Computed values

MACE-MPA-0+D3(BJ) (machine-learned potential) predicts that HfZrBr8 [P2, monoclinic] has a conventional cell volume of 319.9 Å³ and a number of formula units Z of 1.